{"compound": "NbTaB2", "space_group": "Amm2", "method": "r²SCAN", "phonon-limited resistivity at 300 K along the best direction in r2SCAN [μΩ cm]": 8.41, "ratio of the highest to the lowest resistivity by direction in r2SCAN": 1.49, "phonon-limited resistivity at 77 K by Ziman's formula in r2SCAN [μΩ cm]": 0.78, "rise of the phonon-limited resistivity with temperature at 300 K in r2SCAN [% per K]": 0.447, "Drude lifetime of the electrons at 300 K in r2SCAN [fs]": 20.9, "plasma energy in r2SCAN [eV]": 4.93}
{"compound": "TiInF5", "space_group": "Immm", "method": "r2SCAN+U+SOC", "undoped Seebeck coefficient (a, 900 K) [μV/K]": 447, "undoped Seebeck coefficient (b, 900 K) [μV/K]": 889, "undoped Seebeck coefficient (c, 900 K) [μV/K]": 1023}
{"compound": "Sn2Ru2BaB", "space_group": "P4/mmm", "method": "r²SCAN", "absorption of a small sphere in water (400 to 700 nm) [μm²/μm³]": 14, "absorption of a small sphere in water (700 to 1350 nm) [μm²/μm³]": 5.4}
{"compound": "C4H4Li2O6", "space_group": "P2_1/c", "method": "r2SCAN+rVV10", "mean electron effective mass [electron masses]": 5.20}
{"compound": "Er2NdNa3Se6", "space_group": "C2/m", "method": "r2SCAN+rVV10", "hole mass (along b) [m_e]": 0.61, "hole mass (along a) [m_e]": 0.62, "hole mass (normal to the ab plane) [m_e]": 2.3}
{"compound": "C2H6IAs", "space_group": "Pbca", "system": "on the lattice of C2H6ISb", "method": "DD-PBE0+SOC", "calculated band gap [eV]": 5.08}
{"compound": "In2CaP2", "space_group": "R-3m", "system": "holes", "method": "HSE06+SOC", "Seebeck coefficient at 900 K (doping 1e+18 per cm³) [μV/K]": 506, "Seebeck coefficient at 900 K (doping 1e+19 per cm³) [μV/K]": 313, "Seebeck coefficient at 900 K (doping 1e+20 per cm³) [μV/K]": 136}
{"compound": "Sb2AsS4Cl", "space_group": "C2/m", "method": "r2SCAN+rVV10", "energy above hull [meV/atom]": 50, "cohesive energy [eV/atom]": 3.14, "density [g/cm³]": 4.20, "formation energy with spin-orbit coupling [eV/atom]": -0.353}